DFT results

| Compound | Symmetry | Theory | Remark | Energy of formation [eV/atom] | expt. |
|---|---|---|---|---|---|
| LaYAg2Bi4 | P4mm | r2SCAN+rVV10 | - | -0.61 | - |
| alpha-sodium molybdate | - | r2SCAN+rVV10 | - | -2.26 | formation enthalpy -1466 kJ/mol (298 K) |
| B4 Ni1 Sc1 | Pbam, No. 55 | DFT (r2SCAN) | - | -0.60 | - |
| Cs$_2$Al$_2$CH$_2$Te$_3$ | P2/c, No. 13 | DFT (r2SCAN) | - | -0.73 | - |
| Hg2 Pb1 Se5 Zn2 | I$\bar{4}$m2, No. 119 | vdW-DF-cx | - | -0.32 | - |
| Ra2LaAmO6 | I4/m | DFT (r2SCAN) | - | -3.07 | - |
| V2CuSi | Ama2 | RPA@r2SCAN | - | -0.10 | - |
| Ir1 Ni2 Sr2 | C2/c, No. 15 | DFT (r2SCAN) | - | -0.10 | - |
| Cd2 Na2 O1 Te2 | P6$_3$/mmc, No. 194 | DFT (r2SCAN) | - | -0.97 | - |
| Cs6 O1 S2 | P$\bar{3}$m1, No. 164 | DFT-PBEsol | - | -1.03 | - |
| Al1 Cd1 Sb1 Se1 | R3m, No. 160 | PET-OMat-S (machine-learned potential) | - | -0.42 | - |
| CaZn2 | Imma | r2SCAN+rVV10 | - | -0.31 | formation enthalpy -22.5 kcal/mol, or -0.325 eV/atom (298 K) |
| Zr3N2S | P63/mmc | hybrid DFT (HSE06) | doubtful: it includes the strain energy of another functional's geometry | -1.78 | - |
| Al1 La1 O6 P2 | R$\bar{3}$m, No. 166 | hybrid DFT (HSE06) | doubtful: it includes the strain energy of another functional's geometry | -2.69 | - |
| Ac1 K2 Se4 Y1 | P2/m, No. 10 | r2SCAN+rVV10 | - | -2.06 | - |
| C1 N1 Nb2 | Pmma, No. 51 | rMS-RPBEl | doubtful: it includes the strain energy of another functional's geometry | -0.77 | - |